| formula | space group | system | theory | remark | result |
|---|---|---|---|---|---|
| Mg2Ti(CN2)N2 | Pm | - | r²SCAN+rVV10 | - | net magnetic moment 0.0 μB per atom |
| AgAl₂Se₄ | P4̄2m | with the lattice vectors of AgAl₂Te₄ | LDA | - | elastic constant C33 25.17 GPa; elastic constant C44 16.38 GPa; Poisson's ratio (Hill average) 0.131; longitudinal speed of sound in a polycrystal 2.903 km/s; transverse speed of sound in a polycrystal 1.893 km/s; elastic Debye temperature 198.8 K |
| Ni5Rh6Cu | Immm | - | r²SCAN+SOC | - | magnetic anisotropy constant 3.32 MJ/m³; magnetic anisotropy energy 0.28 meV per magnetic atom; magnetic anisotropy field 11 T; magnetic hardness parameter 2.67; bound on the energy product 116 kJ/m³; spin magnetisation 0.76 T |
| Ca₆Au₅ | Immm | - | r²SCAN | metallic, and in good metals electrons carry most of the heat | bulk over shear modulus 2.57; longitudinal sound speed 3.12 km/s; transverse sound speed 1.58 km/s; mean sound speed 1.77 km/s; Debye temperature 179 K; minimum lattice thermal conductivity 0.40 W/(m K) |
| K₂GeAs₂ | Ibam | Sb replacing Ge | r²SCAN+rVV10 with HSE06 band edges | - | transition level above valence band (+1/0) 0.70 eV; transition level below conduction band (+1/0) 0.88 eV; transition level above valence band (0/-1) 1.21 eV; transition level below conduction band (0/-1) 0.37 eV |
| SrBe₃O₄ | P6̄2c | temperature: 300, mass of: Sr, mass: 16.0 | Boltzmann equation in r²SCAN, with Sr's mass set to 16 | - | share of the lattice thermal conductivity that is tunnelling between modes at 300 K by the Boltzmann equation in r2SCAN, with one element's mass changed 5.00 %; share of the heat-carrying phonons' scattering that is by four-phonon collisions at 300 K by the Boltzmann equation in r2SCAN, with one element's mass changed 8.0 %; free path beyond which half of the heat is carried at 300 K by the Boltzmann equation in r2SCAN, with one element's mass changed 12.4 nm; lattice thermal conductivity along a at 300 K by the Boltzmann equation in r2SCAN, with one element's mass changed 12.06 W/(m K); lattice thermal conductivity along b at 300 K by the Boltzmann equation in r2SCAN, with one element's mass changed 12.06 W/(m K); lattice thermal conductivity along c at 300 K by the Boltzmann equation in r2SCAN, with one element's mass changed 11.35 W/(m K) |
| CdIn₂GeN₄ | Pmn2₁ | - | r²SCAN+rVV10 | - | bulk modulus 154 GPa |
| L12-ordered CuAu₃(111) with a face-centered cubic Pt(111) overlayer | - | - | r²SCAN+rVV10 | - | work of separation 3.51 J/m²; shortest distance across 2.70 Å; contact potential 0.630 eV |